Task: estimate the DFT (r2SCAN) result for NbTi2O6 in P312, no. 149 (remark: doubtful: the cells may be in different spin or electronic states, so their differences needn't come from the stated change).
Answer: unit cell volume 96.53 Å³ and number of formula units Z 1

Task: estimate the r2SCAN+rVV10 result for MgCdSe2 in P-4m2, no. 115.
Answer: unit cell volume 108.7 Å³ and number of formula units Z 1

Task: estimate the PET-OMat-S (machine-learned potential) result for LiYTa in P63/mmc.
Answer: unit cell volume (Z = 2) 125.4 Å³

Q: What does hybrid DFT (HSE06) give for NaSCN (sodium sulfocyanate) in R3m, no. 160?
A: The unit cell volume (hexagonal axes, Z = 3) is 246.1 Å³.

Q: What does DFT (r2SCAN) give for Mg4NiSiH4 in Pmm2, no. 25?
A: The unit cell volume (10 atoms) is 127.6 Å³ and the volume per atom is 12.76 Å³.

Q: What does DFT-PBEsol give for Cs2Te3 in Cmc21, no. 36?
A: The unit cell volume (Z = 4) is 851.9 Å³.

Q: What does PBE+D3(BJ) give for WTiSSe3 in P3m1, no. 156?
A: The unit cell volume (Z = 1) is 118.3 Å³ and the volume per atom is 19.72 Å³.

Q: What does DFT (LDA) give for Cs2BiF6 in P-3m1, no. 164?
A: The unit cell volume (Z = 1) is 166.0 Å³ and the volume per atom is 18.44 Å³.